DFT results

## monoclinic HfSbO₄ (C2/m)
r2SCAN+D3(BJ) results
average nearest-neighbor distance at the 3-coordinate O site: 2.117 Å